First-principles data

hybrid DFT (HSE06) gives cubic calcium indate (CaIn<sub>2</sub>O<sub>4</sub>) in Fd-3m, No. 227 a cell volume V of 796.3 Å³ and a number of formula units Z of 8.
DFT (r2SCAN) predicts that monoclinic PdRh<sub>2</sub>Te<sub>4</sub> in C2/m, No. 12 has a cell volume V of 322.0 Å³, a number of formula units Z of 2 and a volume per atom of 23.00 Å³.
r2SCAN+rVV10 gives Ti3Ru in Immm a cell volume V (8 atoms) of 124.3 Å³.
SCAN+rVV10 predicts that cubic CaPdAg<sub>4</sub> in F-43m, No. 216 has a cell volume V (24 atoms) of 449.3 Å³ and a volume per atom of 18.72 Å³.
PBE+U predicts that monoclinic Cr<sub>2</sub>Ge<sub>2</sub>O<sub>7</sub> in C2/m, No. 12 has a cell volume V (22 atoms) of 262.9 Å³ and a volume per atom of 11.95 Å³.
OFR2 predicts that dolomite-type CdMgC2O6 in R-3 has a cell volume V (hexagonal axes) of 307.8 Å³, a number of atoms in the cell of 30 and a volume per atom of 10.26 Å³.
DFT (r2SCAN) predicts that BaCoGaGe2 in I4mm has a cell volume V of 207.2 Å³ and a number of formula units Z of 2.
DFT-LDA predicts that monoclinic NaHTe in P2<sub>1</sub>/m, No. 11 has a cell volume V of 129.8 Å³, a number of atoms in the cell of 6 and a volume per atom of 21.63 Å³.
r2SCANh gives monoclinic AgAuTeS<sub>3</sub> in P2<sub>1</sub>/m, No. 11 a cell volume V of 282.2 Å³ and a number of formula units Z of 2.
DFT (r2SCAN) gives tetragonal BaPtSn<sub>3</sub> in I4mm, No. 107 a cell volume V (10 atoms) of 271.5 Å³.
r2SCANh predicts that rhombohedral gadolinium orthogallate (GdGaO<sub>3</sub>) in R3c, No. 161 has a cell volume V (hexagonal axes, 30 atoms) of 333.0 Å³ and a volume per atom of 11.10 Å³.
DFT (r2SCAN) predicts that orthorhombic Sc<sub>2</sub>PtAs in Cmcm, No. 63 has a cell volume V of 316.8 Å³ and a number of atoms in the cell of 16.